r2SCAN+U gives rhombohedral Fe11 O16 (space group R-3m) an E<sub>f</sub> of -1.65 eV/atom.

r2SCAN+U gives rhombohedral Cr1 F6 K1 (space group R-3) an E<sub>f</sub> of -2.61 eV/atom.

r2SCAN+rVV10 gives tetragonal Bi2 Ca1 Tl1 (space group P4/mmm) an E<sub>f</sub> of -0.46 eV/atom.

r2SCAN predicts that rhombohedral Bi2 Mg1 O6 Ti1 (space group R3) has an E<sub>f</sub> of -2.25 eV/atom.

r2SCAN gives rhombohedral B12 Cs3 H12 I1 (space group R-3m) an E<sub>f</sub> of -0.52 eV/atom.

r2SCAN+rVV10 gives orthorhombic Cu1 Hf1 Se3 Tl1 (space group Cmcm) an E<sub>f</sub> of -0.99 eV/atom.

RPBE gives orthorhombic Ag2 O2 Pd1 (space group Immm) an E<sub>f</sub> of -0.12 eV/atom.

HSE06 gives tetragonal Ge3 Pb1 (space group I-42d) (remark: doubtful: it includes the strain energy of another functional's geometry) an E<sub>f</sub> of 0.16 eV/atom.

r2SCAN gives rhombohedral Au8 Bi3 Sr1 (space group R3m) an E<sub>f</sub> of -0.21 eV/atom.

r2SCAN+rVV10 predicts that rhombohedral Mg1 Te8 Tl4 U3 (space group R-3m) has an E<sub>f</sub> of -0.81 eV/atom.

r2SCAN gives rhombohedral Ag1 Bi1 S2 (space group R-3m) an E<sub>f</sub> of -0.31 eV/atom. Experimentally, Ag1 Bi1 S2 (phase not stated) has a formation enthalpy of -118.6 kJ/mol (298 K, EMF).

HSE06 predicts that orthorhombic N4 Ru3 W1 (space group Pmm2) (remark: doubtful: it includes the strain energy of another functional's geometry) has an E<sub>f</sub> of 0.40 eV/atom.

r2SCAN gives monoclinic Cu1 Mg2 N2 (space group C2/m) an E<sub>f</sub> of -0.42 eV/atom.

PBEsol gives cubic Ca1 Ge1 Mg1 (space group F-43m) an E<sub>f</sub> of -0.51 eV/atom.

SCAN gives rhombohedral In1 O6 Sc3 (space group R3) (remark: doubtful: it includes the strain energy of another functional's geometry) an E<sub>f</sub> of -3.38 eV/atom.

r2SCAN+rVV10 gives monoclinic Mo6 Pd1 Te6 (space group C2) an E<sub>f</sub> of -0.24 eV/atom.

r2SCAN gives monoclinic Ba2 O10 Te3 (space group C2/m) an E<sub>f</sub> of -1.69 eV/atom.

PET-OMAD-S (machine-learned potential) gives tetragonal Pb3 Se1 Sn2 Te4 (space group I4/mmm) an E<sub>f</sub> of -0.36 eV/atom.

HSE06 predicts that monoclinic Cu3 Se2 Tl1 (space group C2/m) (remark: doubtful: it includes the strain energy of another functional's geometry) has an E<sub>f</sub> of -0.32 eV/atom.

r2SCAN+rVV10 gives zinc blende BN an E<sub>f</sub> of -1.39 eV/atom. In the lab, it shows a formation enthalpy of -266.1 kJ/mol (cubic (c-BN), 298 K).

PBEsol predicts that rhombohedral Al3 As1 In1 Sb3 (space group R3m) has an E<sub>f</sub> of -0.15 eV/atom.

r2SCAN+U predicts that triclinic Ac1 Mn2 O6 Sn1 (space group P1) has an E<sub>f</sub> of -2.41 eV/atom.

r2SCAN gives hexagonal Ag2 Pt1 Zn1 (space group P-6m2) an E<sub>f</sub> of -0.05 eV/atom.

r2SCAN predicts that tetragonal Ir3 Mg1 W2 (space group P4/mmm) has an E<sub>f</sub> of -0.34 eV/atom.